{"compound": "EuCu6P2", "space_group": "P4/mmm, #123", "method": "r²SCAN", "density of states at the Fermi level [per eV per atom]": 0.36}
{"compound": "KNiAsO4·H2O", "space_group": "Pmn2_1, #31", "method": "HSE", "magnitude of the largest Ni magnetic moment within atomic spheres [μB]": 1.72}
{"compound": "ScMgSn", "space_group": "P4/nmm, #129", "method": "r²SCAN", "electric field gradient V_zz at Sc [×10²¹ V/m²]": -0.05, "Sc-site field-gradient asymmetry parameter": 0.00, "Sc quadrupolar coupling constant C_Q (absolute value) [MHz]": 0.281, "position of the highest-frequency peak in the scandium NQR spectrum [MHz]": 0.060, "electric field gradient V_zz at Mg [×10²¹ V/m²]": -0.54, "Mg-site field-gradient asymmetry parameter": 0.00}
{"compound": "La2Co4Bi3As", "space_group": "Amm2, #38", "method": "r²SCAN", "minimum optical phonon frequency ω_min at the Γ point (imaginary modes negative) [cm⁻¹]": 17.92}
{"compound": "Zr2VFe3(01-12) slab", "space_group": "R-3m, #166", "system": "terminated by VFe over Zr", "method": "r²SCAN", "WF [eV]": 3.94}
{"compound": "Hf2NiPd3Al2", "space_group": "P3m1", "method": "r²SCAN", "electric field gradient V_zz at Ni [×10²¹ V/m²]": -2.37, "Ni-site field-gradient asymmetry parameter": 0.00, "Ni quadrupolar coupling constant C_Q (absolute value) [MHz]": 9.28, "position of the highest-frequency peak in the nickel NQR spectrum [MHz]": 4.64}
{"compound": "BeZn3Te4", "space_group": "P-43m", "method": "TM", "calculated band gap E_g [eV]": 2.06}
{"compound": "Sc4RhIn12", "space_group": "Im-3m, #229", "method": "r²SCAN", "unscreened plasma frequency [eV]": 3.38, "rms band velocity at the Fermi level [×10⁵ m/s]": 5.76, "ρ_0 × λ [×10⁻¹⁶ Ω m²]": 26.0}